Computed values

| Formula | Space group | Case | Functional | Result |
|---|---|---|---|---|
| Mn3SeI7 | P3m1 | - | r2SCAN+U+rVV10 | magnetic moment 1.09 μB per atom |
| YFeGe2O7 | No. 12 | - | r2SCAN+U shifted to the HSE06 gap | onset of direct absorption at 1 per μm 4.21 eV; calculated onset above band gap 0.04 eV; onset of direct absorption at 10 per μm 4.40 eV; direct absorption at 589 nm 0.00 per μm; efficiency of an ideal solar cell 0.5 μm thick by direct absorption 0.0 % |
| AgAu7In2Bi2 | No. 12 | - | r²SCAN | unscreened plasma energy of free electrons 5.45 eV; least unscreened plasma energy over polarisations 4.04 eV; lowest plasmon 9.23 eV; plasmonic quality −ε1/ε2 at 633 nm 1.6; sunlight absorbed by an opaque piece 20 %; daylight through a 10 nm film 28 % |
| MgAlGaSnAs4 | No. 82 | pressurized to 2 GPa | r²SCAN | lowest optical phonon at the zone centre (negative if imaginary) 73.00 cm⁻¹ |
| V2Co2Pt | No. 127 | - | r²SCAN | states at the Fermi level 0.40 per eV per atom |
| SnGe2Si7 | No. 119 | - | r²SCAN | bulk modulus 84 GPa |
| CeLaCd3Pb3 | No. 115 | +1.2% (100) biaxial strain | SevenNet-0 (machine-learned potential) | energy relative to the unstrained cell 1.242 meV/atom; mean in-plane stress, positive in tension 0.581 GPa |
| HfTaS2Se2 | No. 164 | - | r2SCAN+SOC | density of states within about 0.4 eV of the Fermi level 0.324 states/eV per atom |
| YScHfSe5 | No. 62 | - | a learned potential, on a structure that the potential relaxed and DFT didn't | volume by a learned potential, on a structure that it relaxed and DFT didn't 23.83 Å³ per atom; formation energy by a learned potential, on a structure that it relaxed and DFT didn't -1.813 eV per atom; energy above rivals by a learned potential, on a structure that it relaxed and DFT didn't 65 meV per atom |
| Cu5Ag2 | No. 12 | neutral Ag vacancy defect, Ag-rich | r²SCAN | formation energy 0.95 eV |
| BaNbRhAs2 | No. 119 | - | r²SCAN | elastic constant (C11) 114 GPa; elastic constant (C12) 72.3 GPa; elastic constant (C13) 57.2 GPa; elastic constant (C33) 91.9 GPa; elastic constant (C44) 16.1 GPa; elastic constant (C66) 31.4 GPa |
| LuNi4B | No. 191 | - | r²SCAN | formation energy -0.48 eV per atom |